formula  space group  functional  σ_abs/V for a small spherical nanoparticle in water at λ = 400–700 nm [μm²/μm³]  σ_abs/V for a small spherical nanoparticle in water at λ = 700–1350 nm [μm²/μm³]
Gd3Ag2Al7  R-3m  DFT (r2SCAN)  12  4.3
Sc2SbTe  P63/mmc  r²SCAN+rVV10  13  8.9